Computed values

formula  space group  theory  softest optical mode frequency at q = 0 (negative if unstable) [1/cm]  directionally averaged lattice thermal conductivity κL at 300 K [W/m-K]  lattice thermal conductivity (κxx + κyy + κzz)/3 at 300 K with one isotope per element [W/m-K]
Al2PAs  No. 31  r2SCAN  97.82  47.61  47.61